First-principles data

crystal & space group & system & theory & lattice thermal conductivity within one 100 nm grain (a) [W/(m K)] & lattice thermal conductivity within one 100 nm grain (b) [W/(m K)] & lattice thermal conductivity within one 100 nm grain (c) [W/(m K)] \\
\hline
Sr2LuRuO6 & P21/c & at 600 K & r²SCAN & 1.7 & 1.6 & 1.7 \\
Ba6PdS5 & C2/m & temp. 300 K & r²SCAN+rVV10 & 2.3 & 2.1 & 2.4 \\
La3Si2O8F & C2/c & at 600 K & r²SCAN & 1.2 & 1.2 & 1.5 \\
MgTaNbO6 & P21212 & temp. 600 K & r²SCAN & 3.2 & 2.1 & 2.3 \\
tin(IV) pyrophosphate & P21/c & temp. 300 K & r²SCAN & 2.1 & 2.1 & 2.1 \\
SbOF3 & P212121 & temp. 600 K & r²SCAN & 1.0 & 0.95 & 1.1 \\
NaCaAsO4 & Pnma & temp. 600 K & r²SCAN & 1.6 & 1.9 & 1.8 \\
ZnSiP & Cm & temp. 300 K & r²SCAN+rVV10 & 10 & 14 & 2.4 \\
Pt2GeO6 & C2/m & temp. 600 K & r²SCAN+rVV10 & 9.4 & 29 & 7.6 \\
Ba3GaN3 & P63/m & temp. 600 K & r²SCAN & 0.87 & 0.87 & 1.4 \\
Li2O2 & Pnma & at 300 K & r²SCAN & 5.2 & 8.3 & 5.1 \\
CaPbMnCl6 & P-31c & temp. 300 K & r²SCAN+U+rVV10 & 0.78 & 0.78 & 0.76 \\